{"formula": "BiScS3", "sg": "P21/m", "case": "S on Bi's site", "xc": "r²SCAN+rVV10 with HSE06 band edges", "(0/+1) charge transition level above the VBM [eV]": 0.65, "(0/+1) charge transition level below the CBM [eV]": 1.17, "(-1/0) charge transition level above the VBM [eV]": 0.69, "(-1/0) charge transition level below the CBM [eV]": 1.13}
{"formula": "MgGeN₂", "sg": "Cm, no. 8", "case": "Al-on-Mg substitution, crystallographic site 2a located at 0, 0, 0", "xc": "HSE", "(0/+1) charge transition level above the VBM [eV]": 2.72, "(0/+1) charge transition level below the CBM [eV]": 0.04}
{"formula": "HgCd₃Te₄", "sg": "P-43m, no. 215", "case": "Te antisite on the Cd site", "xc": "r²SCAN+rVV10 with HSE06 band edges", "remark": "further charges may be stable", "(+1/+2) charge transition level above the VBM [eV]": 0.18, "(+1/+2) charge transition level below the CBM [eV]": 0.94, "(0/+1) charge transition level above the VBM [eV]": 0.38, "(0/+1) charge transition level below the CBM [eV]": 0.74, "(-2/0) charge transition level above the VBM [eV]": 1.10, "(-2/0) charge transition level below the CBM [eV]": 0.02}
{"formula": "tetragonal BaTiO₃", "sg": "P4mm, no. 99", "case": "Ru-on-Ba substitution", "xc": "r²SCAN with HSE06 band edges", "remark": "further charges may be stable; By its imaginary polar vibration the perfect crystal would distort at 0 K, and these numbers are for the undistorted form", "(+2/+4) charge transition level above the VBM [eV]": 1.28, "(+2/+4) charge transition level below the CBM [eV]": 2.04, "(-1/0) charge transition level above the VBM [eV]": 2.96, "(-1/0) charge transition level below the CBM [eV]": 0.35, "(-2/-1) charge transition level above the VBM [eV]": 3.17, "(-2/-1) charge transition level below the CBM [eV]": 0.14}
{"formula": "HgGa₄P₄Se", "sg": "R3m, no. 160", "case": "C-on-P substitution, crystallographic site 3a located at 0, 0, 0.84", "xc": "HSE", "(-1/0) charge transition level above the VBM [eV]": 0.05, "(-1/0) charge transition level below the CBM [eV]": 1.58}
{"formula": "zinc-blende ZnS", "case": "Li-on-Zn substitution", "xc": "r²SCAN with HSE06 band edges", "remark": "further charges may be stable", "(-1/0) charge transition level above the VBM [eV]": 0.26, "(-1/0) charge transition level below the CBM [eV]": 3.11, "expt.": "ZnS (phase not stated): defect level above the valence band 150 meV, or 0.15 eV (for Li, acceptor)"}
{"formula": "BaSr₂AlO₄F", "sg": "I4/mcm, no. 140", "case": "N-on-O substitution", "xc": "HSE", "(-1/0) charge transition level above the VBM [eV]": 2.59, "(-1/0) charge transition level below the CBM [eV]": 3.52}
{"formula": "beta-Ga2O3", "sg": "C2/m", "case": "S on O's site next to Si on Ga's site", "xc": "HSE", "remark": "S_O–Si_Ga(+5) has rearranged away from the named sites; S_O–Si_Ga(+5) may not be converged; the host may rearrange around S_O–Si_Ga(+5)", "(+3/+5) charge transition level above the VBM [eV]": 0.98, "(+3/+5) charge transition level below the CBM [eV]": 3.20}
{"formula": "hafnon (HfSiO₄)", "case": "B-on-Si substitution next to a P-on-Si substitution", "xc": "r²SCAN", "remark": "some electrons of B_Si–P_Si(-4) may be the host's own; B_Si–P_Si(-4) may not be converged", "(-4/-2) charge transition level above the VBM [eV]": 5.77}
{"formula": "KS2O3", "sg": "Cc", "case": "interstitial H", "xc": "HSE", "(0/+1) charge transition level above the VBM [eV]": 2.43, "(0/+1) charge transition level below the CBM [eV]": 2.69, "(-1/0) charge transition level above the VBM [eV]": 2.58, "(-1/0) charge transition level below the CBM [eV]": 2.54}
{"formula": "a-O-Al (40 at.% Al, balance O)", "case": "Co interstitial, site-averaged", "xc": "HSE", "remark": "this method failed its lab check; a learned potential made the glass; often metastable", "(+2/+3) charge transition level above the VBM [eV]": -0.10, "(+2/+3) charge transition level below the CBM [eV]": 5.56}
{"formula": "ZnSn₂O₅", "sg": "Cmcm, no. 63", "case": "O self-interstitial", "xc": "HSE", "(+1/+2) charge transition level above the VBM [eV]": 0.48, "(+1/+2) charge transition level below the CBM [eV]": 2.27, "(0/+1) charge transition level above the VBM [eV]": 0.75, "(0/+1) charge transition level below the CBM [eV]": 1.99, "(-2/0) charge transition level above the VBM [eV]": 2.04, "(-2/0) charge transition level below the CBM [eV]": 0.70}
{"formula": "BaWTeO5F2", "sg": "P21/c", "case": "O vacancy, site 4e at 0.29 0.51 0.41", "xc": "DD-RSH-CAM", "remark": "further charges may be stable", "(0/+2) charge transition level above the VBM [eV]": 3.44, "(0/+2) charge transition level below the CBM [eV]": 2.46}
{"formula": "BaCa2MgSi2O8", "sg": "P-3", "case": "Si vacancy", "xc": "HSE", "(+2/+3) charge transition level above the VBM [eV]": 0.26, "(+2/+3) charge transition level below the CBM [eV]": 6.67, "(+1/+2) charge transition level above the VBM [eV]": 1.77, "(+1/+2) charge transition level below the CBM [eV]": 5.16, "(0/+1) charge transition level above the VBM [eV]": 1.78, "(0/+1) charge transition level below the CBM [eV]": 5.15}
{"formula": "Gd2S3-type Y₂O₃", "case": "N-on-O substitution, Wyck. 4c, x/a = 0.13, y/b = 0.25, z/c = 0.78", "xc": "r²SCAN with HSE06 band edges", "(+2/+3) charge transition level above the VBM [eV]": 0.73, "(+2/+3) charge transition level below the CBM [eV]": 3.55, "(+1/+2) charge transition level above the VBM [eV]": 1.24, "(+1/+2) charge transition level below the CBM [eV]": 3.04, "(0/+1) charge transition level above the VBM [eV]": 1.88, "(0/+1) charge transition level below the CBM [eV]": 2.39}
{"formula": "Ga₄Sb₃As", "sg": "P-43m, no. 215", "case": "Sb antisite on the Ga site", "xc": "r²SCAN+rVV10 with HSE06 band edges", "remark": "further charges may be stable", "(+1/+2) charge transition level above the VBM [eV]": 0.17, "(+1/+2) charge transition level below the CBM [eV]": 0.30}